Simulation summary

[PBEsol] Gd₄Rb₃CsTe₈ [R3̄m] (remark: another spin order may be lower): total spin moment = 28.0 μB/formula unit
[r²SCAN] Ba2MgReO6 [Fm-3m]: magnetic moment = 1.0 μB per formula unit
[r²SCAN] AlLiSi₂ [Imm2]: net moment per formula unit = 0.00 μB
[rev-vdW-DF2] SnVSSe₃ [Pm] (remark: another spin order may be lower): net magnetisation = 0.85 μB per formula unit
[r²SCAN] Cd₃PdSr₂ [Cm]: magnetic moment = 0.00 μB/formula unit
[r2SCAN+rVV10] double perovskite CaBa₂TeO₆: magnetic moment = 0.00 μB/formula unit
[LDA] CoNi₄Sc [F4̄3m]: total magnetization per formula unit = 2.79 μ_B
[r²SCAN] In₇La [P4/mmm]: total spin moment = 0.00 μB/formula unit
[HSE06] MnCa₂O₃ [Immm] (remark: other calculations of this phase find no net moment): total magnetic moment = 3.59 μB/formula unit
[r²SCAN] CuAgF₄ [P1̄]: total magnetic moment per formula unit = 0.00 μB
[r²SCAN] WSc₂ [P3̄] (remark: the magnetic order is undecided): magnetic moment = 0.04 μB per formula unit
[r2SCAN+rVV10] WErHoB₆ [P6mm] (remark: 4f moments left out): net magnetisation = 0.00 μB per formula unit
[r2SCAN+U] Sr2PuO4 [Pbam]: net magnetisation = 0.00 μB per formula unit
[rev-vdW-DF2+U] rock-salt BiHo (remark: other calculations of this phase find no net moment): magnetic moment per formula unit = 3.78 μB
[r²SCAN] TlCl [P6̄m2]: total spin moment per formula unit = 0.00 μB
[r2SCAN+rVV10] Ac₃KP₂Te₂ [R3̄m]: net moment per formula unit = 0.00 μB
[r²SCAN] Bi₂Rh₂Li₃ [R3m]: total magnetic moment = 0.00 μB per formula unit
[SOGGA11] VP₂S₆ [R3] (remark: another spin order may be lower): magnetic moment = 1.00 μB/formula unit
[r2SCAN+rVV10] ReHgCl₆ [R3̄]: total spin moment = 0.00 μB/formula unit
[GAM] VMnRbBr₆ [P312] (remark: another spin order may be lower): total magnetic moment = 7.00 μB/formula unit
[LAK] Co₂Li₉Ba [P6/mmm] (remark: another spin order may be lower): total magnetic moment = 4.41 μB/formula unit
[HSE06] IrLa₃O₆ [Ia3̄]: net moment = 0.00 μB/formula unit
[RPBE] beta-FeB [Pnma]: total magnetic moment per formula unit = 1.19 μB
[PBE] Ta₅USi₃ [Fmmm]: total magnetization per formula unit = 0.00 μ_B